Calculated properties

[DFT-r2SCAN] Sc2CoNi3Si4 in P-4m2: K0 = 158 GPa
[DFT-HSE06] scheelite hafnium germanate, H_i center: (+1/-1) level relative to the valence band maximum = 4.46 eV, (+1/-1) level's depth below the conduction band minimum = 1.79 eV
[DFT-r2SCAN] LaMnZn11 in C2/m: magnetic moment = 0.00 μ_B/atom
[DFT-r2SCAN] Sr12Nd4O15(310) surface in Im-3m: E_surf = 0.73 J/m²
[rev-vdW-DF2] orthorhombic lead hafnate in Pbam: elastic constant C33 = 257 GPa, elastic constant C44 = 72.8 GPa, elastic constant C66 = 84.6 GPa
[DFT-PBEsol] ordered GaP0.5As0.5(010) surface in P2_1/m, 17.6 Å thick: E_surf = 0.82 J/m²
[r²SCAN+rVV10] MgBe3Te4 in Pmn2_1: K0 = 54 GPa
[DFT-r2SCAN] ScNi2Zn3 in P6/mmm: average Bader volume of Sc = 11.9 Å³, average Bader volume of Ni = 14.7 Å³, average Bader volume of Zn = 14.5 Å³
[r²SCAN+rVV10] C12H9ClN4OS in P-1: C11 = 26.9 GPa, C12 = 9.5 GPa, C13 = 7.0 GPa, C22 = 25.3 GPa, C23 = 16.1 GPa, C33 = 16.7 GPa
[r²SCAN with HSE06 band edges] cobalt diphosphide (CoP2) in P2_1/c: p-type doping limit above the VBM = -0.58 eV, depth of the n-type pinning level below EC = -0.81 eV
[MACE-MPA-0+D3(BJ) (machine-learned potential)] BiSb3P4Se4 in P1, on the lattice of BiSb3P4S4: wavenumber of the lowest-lying optical phonon at the Brillouin zone centre (negative if imaginary) = 26.15 1/cm
[WC] VRhSb in F-43m: DOS near EF (about ±0.2 eV) = 0.898 states/eV per atom, average Fermi velocity = 1.653 10⁵ m/s, spin polarization around the Fermi energy = 99.64 %, maximum site-projected spin moment = 0.994 Bohr magnetons